DFT results

Q: What does r2SCAN+U give for Nb<sub>3</sub>TiBa<sub>4</sub>O<sub>12</sub> [Im-3m, #229]?
A: The unscreened Drude plasma frequency ħω_p is 4.01 eV, the lowest bulk plasmon energy is 1.88 eV, the energy width of the transparent range above the plasmon is 2.49 eV, the percentage of solar radiation absorbed by an opaque slab is 50 %, the visible transmittance T<sub>vis</sub> at a film thickness of 10 nm is 98 % and the average interband ε₂ between 800 and 2500 nm is 0.57.

Task: estimate the r²SCAN result for ZnPdMg<sub>6</sub>Ba<sub>2</sub> [Fm-3m, #225].
Answer: unscreened Drude plasma frequency ħω_p 2.78 eV, lowest bulk plasmon energy 9.45 eV, percentage of solar radiation absorbed by an opaque slab 46 %, visible transmittance T<sub>vis</sub> at a film thickness of 10 nm 25 % and average interband ε₂ between 800 and 2500 nm 22